## Co2B2O5 (P-1)
GW (G0W0 from r2SCAN) results
calculated VBM–CBM gap: 3.96 eV

## CsRb4F5 (C2/m)
DFT-HSE06 results
calculated VBM–CBM gap: 7.51 eV

## Ta3In (P4/mmm), +0.8% uniaxial strain along [001]
DFT-PBEsol results
calculated VBM–CBM gap: 0.00 eV

## Na3Lu4YAg2O10 (P-3m1)
DFT-HSE06 results
calculated VBM–CBM gap: 3.93 eV

## BaAg2ZnIn (Imm2)
DFT-r2SCAN results
calculated VBM–CBM gap: 0.00 eV

## Rb3Sc3HfSe8 (R-3m)
DFT-HSE06 results
calculated VBM–CBM gap: 1.96 eV

## KHf20HTe8 (Pm)
DFT-r2SCAN results
calculated VBM–CBM gap: 0.00 eV

## Hf2Sn (I4/mmm), (001) surface plane, 19.2 Å film
DFT-r2SCAN results
calculated VBM–CBM gap: 0.00 eV

## Li2USeS2 (C2/m)
DFT-r2SCAN results
calculated VBM–CBM gap: 0.00 eV

## InAl2PAs2 (P3m1), -1% uniaxial strain along [0001]
DFT-r2SCAN results
calculated VBM–CBM gap: 1.30 eV

## Zr2ZnAl3 (P63/mmc)
r2SCAN+D3(BJ)-ATM+SOC results
calculated VBM–CBM gap: 0.00 eV

## IrAl8 (I4/mmm), -2.25% biaxial strain in the (110) plane
DFT-r2SCAN results
calculated VBM–CBM gap: 0.00 eV